Computed values

According to r²SCAN, Ti2Rh9Pd [P4/mmm] has a bare intraband plasma frequency ħω_p of 4.84 eV, a smallest eigenvalue of the unscreened plasma frequency tensor of 3.63 eV, a first (lowest) plasmon energy of 9.28 eV, a −ε<sub>1</sub>/ε<sub>2</sub> at 633 nm of 0.33, an absorptance averaged over the solar spectrum in the opaque limit of 27 % and a visible light transmittance of a 10 nm film of 10 %. According to r²SCAN+rVV10 with HSE06 band edges, interstitial Te in CdTe [P6422] has a ZPL (e⁻ capture at q = +2) of 0.64 eV, a Franck–Condon shift for electron capture at charge +2 of 0.88 eV, a mean energy of the phonons coupled to electron capture by a center of charge +2 of 13 meV, a Huang–Rhys factor (lower bound) for electron capture in the +2 charge state of 66.9 and a classical NMP barrier (e⁻ capture, initial charge state +2) of 0.02 eV. According to r²SCAN with HSE06 band edges, C on P's site in CuAl3P2Se2 [P-4m2] (in the growth that favours it most) has a midgap formation energy of 1.20 eV. At the r²SCAN level, monoclinic AgAl intermetallic [P2<sub>1</sub>/m] shows a spectral position of the reflectivity minimum of 610 nm and a reflectivity at the dip of 65 %.